DFT results

Compound & Symmetry & System & Functional & Remark & Result \\
\hline
Na₂AgSb & Cmcm & - & r2SCAN+SOC & The undoped crystal's own electrons and holes change the coefficient by 10 μV/K or more up to 10¹⁸ per cm³ at 900 K, and the second set's often at heavier doping and lower temperature too. Those values hang on the gap, and on giving electrons and holes the same relaxation time. r2SCAN usually makes a gap too narrow. HSE06 gives these bands a gap of 0.99 eV & intrinsic S at 600 K -197 μV/K; intrinsic S at 900 K -200 μV/K \\
CsPd2Cl5 & Pnma & - & r2SCAN+rVV10 & - & dE_g/dP -45.6 meV/GPa; calculated slope of Eg versus the natural logarithm of volume 0.79 eV; calculated slope of the minimum direct gap vs. ln(V/V0) 0.67 eV; bulk modulus under hydrostatic loading 17.3 GPa \\
CeAsSe & Pnma & - & r2SCAN & - & unscreened Drude plasma frequency ħω_p 0.93 eV; smallest eigenvalue of the unscreened plasma frequency tensor 0.12 eV; first (lowest) plasmon energy 16.47 eV; solar absorptivity of the opaque material 63 %; visible light transmission (VLT) through a 10 nm film 31 %; bandwidth of hyperbolic dispersion 0.00 eV \\
PbSn₂ZnS₄ & Cm & -1.5% (100) biaxial strain & r2SCAN & - & calculated energy gap 1.18 eV \\
Fe₇Al₄Ge₆ & Im3̄m & - & r2SCAN & - & saturation magnetic polarisation Js 0.49 T; Fermi-level spin polarization -72 % \\
YbGa (110) surface & Pm3̄m & 12.4 Å slab & r2SCAN & - & vacuum work function 3.36 eV \\
Ca2AsI & R-3m & - & r2SCAN+rVV10 & - & magnetic moment 0.00 μB per atom \\
Sr₄SbAsO & I4mm & - & r2SCAN and r2SCAN+rVV10 & - & optical dielectric constant 6.89; ε_ion 11.5; index of refraction 2.63; optical birefringence 0.064; sub-gap reflectivity R 0.201; electronic part of the polarisability (αel) 32.0 Å³ per formula unit \\